First-principles data

r²SCAN gives Ce6Mg23As (space group Fm-3m, no. 225) an interband ε2 (0.5 eV) of 89, an interband ε2 (0.75 eV) of 76, an interband ε2 (1 eV) of 50, an interband ε2 (1.25 eV) of 36, an interband ε2 (1.5 eV) of 28 and an interband ε2 (2 eV) of 17.
r2SCAN+rVV10 gives SrPtSb (space group P-6m2, no. 187) an interband ε2 (0.5 eV) of 0.36, an interband ε2 (0.75 eV) of 0.49, an interband ε2 (1 eV) of 5.4, an interband ε2 (1.25 eV) of 22, an interband ε2 (1.5 eV) of 13 and an interband ε2 (2 eV) of 5.9.
r2SCAN+rVV10 predicts that La6RhSe3S2 (space group C2/m, no. 12) has an interband ε2 (0.5 eV) of 55, an interband ε2 (0.75 eV) of 30, an interband ε2 (1 eV) of 20, an interband ε2 (1.25 eV) of 11, an interband ε2 (1.5 eV) of 6.8 and an interband ε2 (2 eV) of 4.1.
r²SCAN predicts that La2Rh3PdGe4 (space group P-4m2, no. 115) has an interband ε2 (0.5 eV) of 71, an interband ε2 (0.75 eV) of 56, an interband ε2 (1 eV) of 38, an interband ε2 (1.25 eV) of 26, an interband ε2 (1.5 eV) of 14 and an interband ε2 (2 eV) of 9.9.
r²SCAN predicts that ScZr2Ni (space group Cmcm, no. 63) has an interband ε2 (0.5 eV) of 72, an interband ε2 (0.75 eV) of 61, an interband ε2 (1 eV) of 38, an interband ε2 (1.25 eV) of 37, an interband ε2 (1.5 eV) of 35 and an interband ε2 (2 eV) of 24.
r²SCAN predicts that CaGaSn2 (space group P4/mmm, no. 123) has an interband ε2 (3 eV) of 6.8 and an interband ε2 (5 eV) of 5.4.
r2SCAN+rVV10 predicts that La4PTeS2 (space group P2/m, no. 10) has an interband ε2 (0.5 eV) of 39, an interband ε2 (0.75 eV) of 27, an interband ε2 (1 eV) of 12, an interband ε2 (1.25 eV) of 5.7, an interband ε2 (1.5 eV) of 2.9 and an interband ε2 (2 eV) of 1.7.
r²SCAN gives Ba3AuIn (space group Fmmm, no. 69) an interband ε2 (0.5 eV) of 46, an interband ε2 (0.75 eV) of 42, an interband ε2 (1 eV) of 29, an interband ε2 (1.25 eV) of 21, an interband ε2 (1.5 eV) of 15 and an interband ε2 (2 eV) of 11.
r²SCAN predicts that ZrTaV2Ge2 (space group P4mm, no. 99) has an interband ε2 (3 eV) of 17 and an interband ε2 (5 eV) of 8.8.
r²SCAN gives Hf2RhZn (space group P4/mmm, no. 123) an interband ε2 (0.5 eV) of 59, an interband ε2 (0.75 eV) of 39, an interband ε2 (1 eV) of 25, an interband ε2 (1.25 eV) of 25, an interband ε2 (1.5 eV) of 25 and an interband ε2 (2 eV) of 21.
r²SCAN predicts that MgHf2N3 (space group Pnma, no. 62) has an interband ε2 (3 eV) of 1.3 and an interband ε2 (5 eV) of 5.1.
r²SCAN predicts that La2ScHfAs4 (space group P2/m, no. 10) has an interband ε2 (3 eV) of 11 and an interband ε2 (5 eV) of 9.8.
r²SCAN gives YAgO (space group Cmce, no. 64) an interband ε2 (0.5 eV) of 13, an interband ε2 (0.75 eV) of 3.0, an interband ε2 (1 eV) of 1.7, an interband ε2 (1.25 eV) of 1.5, an interband ε2 (1.5 eV) of 2.1 and an interband ε2 (2 eV) of 3.3.
r2SCAN+rVV10 gives K4Y3ThS8 (space group R-3m, no. 166) an interband ε2 (3 eV) of 0.23 and an interband ε2 (5 eV) of 4.0.
r²SCAN gives TiNbCo (space group Cmcm) an interband ε2 (3 eV) of 19 and an interband ε2 (5 eV) of 12.
r²SCAN predicts that Pt5InSb (space group P4/mmm, no. 123) has an interband ε2 (0.5 eV) of 48, an interband ε2 (0.75 eV) of 30, an interband ε2 (1 eV) of 62, an interband ε2 (1.25 eV) of 69, an interband ε2 (1.5 eV) of 47 and an interband ε2 (2 eV) of 34.